Computed values

CsPrS$_{2}$ [R-3m, No. 166], Zr replacing Pr (Zr$_{\mathrm{Pr}}$)
functional: r2SCAN+rVV10 with HSE06 band edges
remark: further charges may be stable
FWHM at 300 K of the luminescence from hole capture by a centre of charge 0: 0.32 eV